When LaIr2Ga3 in Cmcm is calculated with r²SCAN, the La-5d N(EF) per eV per La atom is 0.59, the La-4f N(EF) per eV per La atom is 0.095, the Ir-5d N(EF) per eV per Ir atom is 0.44, the Ga-4s N(EF) per eV per Ga atom is 0.030 and the Ga-4p N(EF) per eV per Ga atom is 0.25. When Na2Mn2(C2O4)(SO3)2·2H2O in C2/c is calculated with r2SCAN+U+rVV10 shifted to the HSE06 gap, the refractive index nb at 589 nm is 1.60, the refractive index at 589 nm normal to the ab plane is 1.65 and the refractive index na at 589 nm is 1.69. We ran GGA-PBEsol on ordered Cd0.8Zn0.2Se in I-4m2 (remark: doubtful) and found that its static dielectric constant κ is 11.4. When GaCo3V3Ge2 in P-62m is calculated with r²SCAN, the total magnetic moment per atom is 0.84 μB per atom. When n-type carriers in sulvanite-type NbCu3Se4 is calculated with r2SCAN + spin-orbit coupling, the peak τ-scaled power factor σS²/τ at 300 K is 14 ×10¹⁰ W/(m K² s), the peak τ-scaled power factor σS²/τ at 600 K is 33 ×10¹⁰ W/(m K² s) and the peak τ-scaled power factor σS²/τ at 900 K is 42 ×10¹⁰ W/(m K² s). When the TiInN2 (11-20) surface in R-3m is calculated with GGA-PBEsol, the work function Φ is 3.49 eV. We ran r2SCAN+rVV10 on Nb2AuSe6 in C2/m and found that its formation energy from the elements is -0.69 eV/atom. When Nb4InC2 in Cmcm is calculated with PBEsol with the coupling to phonons, the electronic specific heat coefficient γ is 13.09 mJ/(mol K²). When PtHf3Se8 in P-3m1 ((0001) biaxial strain, ε = +0.8%) is calculated with r2SCAN+SOC, the computed minimum vertical band gap is 1.207 eV. We ran r²SCAN on L12 Pd3Y and found that its total magnetic moment per atom is 0.00 μB per atom. We ran HSE on electrons in Dy3InC in Pm-3m and found that its Seebeck coefficient at 300 K and a carrier concentration of 1e+18 cm⁻³ is -31 uV/K, its Seebeck coefficient at 300 K and a carrier concentration of 1e+19 cm⁻³ is -32 uV/K, its Seebeck coefficient at 300 K and a carrier concentration of 1e+20 cm⁻³ is -41 uV/K and its Seebeck coefficient at 300 K and a carrier concentration of 1e+21 cm⁻³ is -29 uV/K. We ran r²SCAN on SnThLi2Se4 in P2/m ((001) biaxial strain, ε = -1%) (remark: doubtful) and found that its static dielectric constant κ is 48.7. When CuNb2O6 in Pbcn is calculated with r²SCAN, the electron density-of-states effective mass is 4.7 mₑ, the conduction band effective density of states Nc at 300 K is 2.6e+20 cm^-3, the energy offset of the next same-spin conduction band is 0.00 eV, the effective mass (holes) is 11 mₑ, the valence-band density-of-states effective mass is 11 mₑ and the valence-band effective DOS at 300 K is 8.9e+20 cm^-3. When Co2CuRb4O7 in P-1 is calculated with r2SCAN+U, the ΔE_hull is 46 meV per atom and the mass per unit volume is 3.86 g/cc. We ran r²SCAN on AuCuPdTi in I-4m2 and found that its ε2 at 3 eV excluding the intraband (Drude) term is 21 and its ε2 at 5 eV excluding the intraband (Drude) term is 6.1. We ran r²SCAN on Zn2Pd2ZrMg in P-3m1 and found that its principal EFG component Vzz at the Mg site is -0.51 ×10²¹ V/m², its electric field gradient asymmetry η at the magnesium nucleus is 0.00, its Mg quadrupolar coupling magnitude is 2.47 MHz, its position of the highest-frequency peak in the magnesium NQR spectrum is 0.742 MHz, its principal EFG component Vzz at the Zr site is -3.72 ×10²¹ V/m² and its electric field gradient asymmetry η at the zirconium nucleus is 0.00. We ran r2SCAN+rVV10 on Cs5(AsO4)F2 in Amm2 and found that its computed energy band gap is 3.85 eV. We ran r2SCAN+rVV10 on melt-quenched amorphous HZO (Zr:Hf = 57:43) (remark: a learned potential made the glass) and found that its mean Born charge of Hf is 5.07 e, its mean Born charge of O is -2.56 e and its mean Born charge of Zr is 5.17 e. We ran PET-OMAD-S (machine-learned potential) on ordered Sr0.5Ca0.5B2C2 in I422 and found that its volume is 11.0 Å³ per atom. We ran r2SCAN+U on hexagonal NiCsF3 in P6_3/mmc and found that its average on-site force constant of Cs is 32 N/m, its average on-site force constant of Ni is 254 N/m and its average on-site force constant of F is 96 N/m. When pyrochlore iridate Ir2Nd2O7 is calculated with r2SCANh, the formation energy from the elements is -2.20 eV/atom. When AlAsTe in Pca2_1 (600 K) is calculated with r²SCAN, the κL along a in a single 100 nm grain is 2.2 W m-1 K-1, the intragrain lattice thermal conductivity along b for a grain size of 100 nm is 1.7 W m-1 K-1 and the lattice thermal conductivity along the c axis within a single 100 nm grain is 2.3 W m-1 K-1. When SnPt4Zr in F-43m (same cell size and shape as ZrNi4Sn) is calculated with GGA-PBEsol, the wavenumber of the lowest-lying optical phonon at the Brillouin zone centre (negative if imaginary) is -120.5 cm⁻¹. When In2S in P31m is calculated with r2SCAN + spin-orbit coupling (remark: The undoped crystal's own electrons and holes change the coefficient by 10 μV/K or more up to 10²⁰ per cm³ at 300 K, up to 10²⁰ at 600 K and up to 10²¹ at 900 K, and the second set's often at heavier doping and lower temperature too. Those values hang on the overlap, and on giving electrons and holes the same relaxation time. r2SCAN can close a real gap. HSE06 gives these bands no gap), the undoped conductivity σ along lattice vector a divided by scattering time τ at 300 K is 40 ×10¹⁸ per Ω m s, the undoped conductivity σ along lattice vector a divided by scattering time τ at 600 K is 46 ×10¹⁸ per Ω m s, the undoped conductivity σ along lattice vector a divided by scattering time τ at 900 K is 56 ×10¹⁸ per Ω m s, the σcc/τ at zero doping and T = 300 K is 23 ×10¹⁸ per Ω m s, the σcc/τ at zero doping and T = 600 K is 32 ×10¹⁸ per Ω m s and the σcc/τ at zero doping and T = 900 K is 43 ×10¹⁸ per Ω m s. When Zn_Al in Al2ZnO4 spinel in Fd-3m is calculated with HSE (remark: further charges may be stable), the transition level ε(+/0) measured from the VBM is 0.38 eV, the transition level ε(+/0) measured down from the CBM is 5.61 eV, the transition level ε(0/−) measured from the VBM is 1.06 eV and the transition level ε(0/−) measured down from the CBM is 4.92 eV. We ran HSE on Pa2CeNa3Te6 in C2/m and found that its computed energy band gap is 0.00 eV. When PtZr3Hf3Sb2 in P-62m ((11-20) biaxial strain, ε = +1%) is calculated with r²SCAN, the volume is 21.8 Å³ per atom. When chalcopyrite ZnGeP2 in I-42d ((110) biaxial strain, ε = +0.5%) is calculated with r²SCAN, the static dielectric constant κ is 12.3. Experiment gives unstrained ZnGeP2 (chalcopyrite, I-42d) a static permittivity of 11.48. When GaCuBa in Pnma is calculated with r²SCAN, the volume is 24.1 Å³ per atom. When weberite-type GaMgNa2F7 is calculated with r2SCAN shifted to the HSE06 gap, the absorption threshold for vertical transitions at α = 1 μm⁻¹ is 8.60 eV, the computed absorption threshold measured from the band-gap energy is 0.26 eV, the absorption threshold for vertical transitions at α = 10 μm⁻¹ is 9.13 eV, the α_dir(589 nm) is 0.00 per μm and the ideal solar cell efficiency for a 0.5 μm thick absorber with direct absorption only is 0.0 %. When Al4Pt3IrY2 in P-4m2 is calculated with r²SCAN, the formation energy from the elements is -1.17 eV/atom. When Sn_i in SnTiO4 in Cm is calculated with r2SCAN with HSE06 band edges (remark: further charges may be stable), the transition level ε(4+/3+) measured down from the CBM is 0.68 eV.